Ba2HgSb2 in No. 36 / r2SCAN+rVV10 / electrons per atom (filled shells, Ba 5p): 6.0 / band centre from the valence band top (filled shells, Ba 5p): -13.60 eV / electrons per atom (filled shells, Hg 5d): 10 / band centre from the valence band top (filled shells, Hg 5d): -7.17 eV / electrons per atom (filled shells, Sb 5s): 1.8 / band centre from the valence band top (filled shells, Sb 5s): -8.60 eV
CaAgGa in No. 62 / r2SCAN / energy of formation: -0.4 eV per atom
Fe3Te4(01-12) in No. 148 / r2SCAN (remark: perhaps lowered by a distortion) / surface energy: 0.2 J/m²
a-Si50C36N14 (density 2.302 g/cm³) / r2SCAN+rVV10 (remark: a learned potential made the glass) / harmonic heat capacity (100 K): 0.191 J/(g K) / harmonic heat capacity (150 K): 0.367 J/(g K) / harmonic heat capacity (200 K): 0.526 J/(g K) / harmonic heat capacity (250 K): 0.658 J/(g K) / harmonic heat capacity (300 K): 0.764 J/(g K) / harmonic heat capacity (400 K): 0.913 J/(g K)